{"formula": "Al3PtTi2", "sg": "P6_3/mmc", "xc": "GGA-PBEsol", "magnetic moment [μB/formula unit]": 0.24}
{"formula": "Mn6CoAl", "sg": "P4/mmm", "xc": "DFT-LDA", "remark": "doubtful; another spin order may be lower", "total spin moment per formula unit [μB]": 4.12}
{"formula": "Ca2Rh2Al", "sg": "Immm", "xc": "r²SCAN", "magnetic moment [μB per formula unit]": 0.00}
{"formula": "InTh3", "sg": "Pm-3m", "xc": "r2SCAN+rVV10", "magnetic moment [μB per formula unit]": 0.00}